Computed values

Task: estimate the r2SCAN meta-GGA result for half-Heusler ZrCoSb.
Answer: C$_{11}$ 293 GPa, C$_{12}$ 72.6 GPa and C$_{44}$ 73.0 GPa

Q: What does r2SCAN meta-GGA give for orthorhombic Ru$_2$Si (space group Pnma)?
A: The C$_{44}$ is 133 GPa, the C$_{55}$ is 74.5 GPa and the C$_{66}$ is 140 GPa.

Q: What does r2SCAN meta-GGA give for tetragonal Ba$_2$Zn$_7$Ga (space group P$\bar{4}$m2)?
A: The C$_{11}$ is 88.4 GPa, the C$_{12}$ is 13.2 GPa, the C$_{13}$ is 39.2 GPa, the C$_{33}$ is 52.3 GPa, the C$_{44}$ is 24.7 GPa and the C$_{66}$ is 0.5 GPa.

Q: What does r2SCAN meta-GGA give for Sc3Ni4Al2 (space group C2/m)?
A: The C$_{44}$ is 64.5 GPa, the C$_{55}$ is 46.5 GPa, the C$_{66}$ is 50.0 GPa, the C$_{15}$ is 6.5 GPa, the C$_{25}$ is 6.2 GPa and the C$_{35}$ is 13.9 GPa.

Task: estimate the r2SCAN meta-GGA result for orthorhombic VAu$_2$ (space group Immm).
Answer: C$_{11}$ 152 GPa, C$_{12}$ 149 GPa, C$_{13}$ 104 GPa, C$_{22}$ 172 GPa, C$_{23}$ 115 GPa and C$_{33}$ 237 GPa

Q: What does r2SCAN meta-GGA give for Zr2CuGa3 (space group Cm)?
A: The C$_{11}$ is 241 GPa, the C$_{12}$ is 100 GPa, the C$_{13}$ is 40.3 GPa, the C$_{22}$ is 202 GPa, the C$_{23}$ is 103 GPa and the C$_{33}$ is 226 GPa.

Task: estimate the r2SCAN meta-GGA result for Sc7Mg2 (space group P-31m).
Answer: C$_{11}$ 97.1 GPa, C$_{12}$ 37.0 GPa, C$_{13}$ 19.9 GPa, C$_{33}$ 116 GPa, C$_{44}$ 24.8 GPa and C$_{15}$ 19.1 GPa

Task: estimate the r2SCAN meta-GGA result for monoclinic Zr$_3$NiPd$_3$As$_4$ (space group Pm).
Answer: C$_{11}$ 190 GPa, C$_{12}$ 101 GPa, C$_{13}$ 90.2 GPa, C$_{22}$ 201 GPa, C$_{23}$ 107 GPa and C$_{33}$ 248 GPa

Q: What does r²SCAN+rVV10 give for Ag2GaTe3 (space group Cc)?
A: The C$_{46}$ is -2.0 GPa.

Task: estimate the r2SCAN meta-GGA result for monoclinic Cu$_2$O (copper(I) oxide) (space group P2$_1$/m).
Answer: C$_{46}$ 37.2 GPa

Task: estimate the r2SCAN meta-GGA result for tetragonal GaZrSbO$_6$ (space group P4$_2$nm).
Answer: C$_{11}$ 270 GPa, C$_{12}$ 173 GPa, C$_{13}$ 151 GPa, C$_{33}$ 430 GPa, C$_{44}$ 99.5 GPa and C$_{66}$ 196 GPa

Task: estimate the r2SCAN meta-GGA result for V2Se3 (space group P21/m).
Answer: C$_{44}$ 48.0 GPa, C$_{55}$ 42.7 GPa, C$_{66}$ 43.3 GPa, C$_{15}$ -0.1 GPa, C$_{25}$ 5.1 GPa and C$_{35}$ 7.8 GPa